First-principles data

Within PBEsol+DMFT, perovskite YRuO<sub>3</sub> is found to have a Sommerfeld coefficient γ of 57.50 mJ/(mol K²).
Zr3VS8 [R-3m] was studied in PBEsol+DMFT, where its Sommerfeld coefficient γ equals 40.50 mJ/(mol K²).
Within PBEsol+DMFT, CoV2Se4 [C2/m] is found to have a Sommerfeld coefficient γ of 27.363 mJ/(mol K²).
Within PBEsol+DMFT, Ta<sub>2</sub>MoS<sub>4</sub>Se<sub>2</sub> [P-6m2, hexagonal] (+3% biaxial strain in the (0001) plane, other dimensions held) is found to have a Sommerfeld coefficient γ of 13.032 mJ/(mol K²).